DFT results

- CaO (calcium oxide) (space group P4₂/mnm): evGW0@r2SCAN calculated direct gap Eg,dir 4.991 eV [experimental value: CaO (NaCl type, Fm-3m): smallest direct gap = 6.88 eV (single crystal, 2 K, direct gap at X point)]
- Zn₃CdSe₂Te₂ (space group P3m1): GW (G0W0@HSE06) calculated direct gap Eg,dir 1.221 eV